DFT results

Within r²SCAN, Pb$_{3}$Ta$_{4}$O$_{13}$ (space group R3m, rhombohedral) (temperature: 300) is found to have a maximum over directions of the r2SCAN lattice thermal conductivity (LTC) at 300 K of 2.06 W/mK, a direction-averaged phonon thermal conductivity of the isotopically pure crystal at 300 K from the Boltzmann transport equation with r2SCAN of 1.94 W/mK, a four-phonon contribution to the total scattering rate of heat-carrying phonons at 300 K (BTE, r2SCAN) of 14.2 %, a phonon mean free path at which the normalized cumulative κ$_{L}$ reaches 0.5 (BTE with r2SCAN, T = 300 K) of 3.3 nm, a lattice thermal conductivity along the a axis at 300 K from the Boltzmann transport equation with r2SCAN of 2.06 W/mK and a κ$_{ph}$(300 K) parallel to b from the Peierls–Boltzmann equation at the r²SCAN level of 2.06 W/mK.